DFT results

formula, symmetry, theory, electronic DOS at the Fermi energy [per eV per atom]
orthorhombic NiPd4Al, Cmmm, DFT (r2SCAN), 0.51
tetragonal ScMgIrPd, P4mm, DFT (r2SCAN), 0.21
orthorhombic Y2MnNiAl4, Amm2, DFT (r2SCAN), 0.34
tetragonal CeEuCo4Si4, P4/mmm, DFT (r2SCAN), 0.64
monoclinic Ni7Ir3, C2/m, DFT (r2SCAN), 1.22
hexagonal YPd2B, P6222, DFT (r2SCAN), 0.21
monoclinic La2RhAgAu, P21/m, DFT (r2SCAN), 0.73
Ba4Zn3Si5, P-6m2, DFT (r2SCAN), 0.39